{"compound": "monoclinic strontium pyrovanadate", "space_group": "C2/m", "system": "Eu-for-Sr substitution (Eu_Sr)", "method": "r2SCAN with HSE06 band edges", "number of unpaired electrons in the +1 charge state": 6, "number of unpaired electrons in the 0 charge state": 7}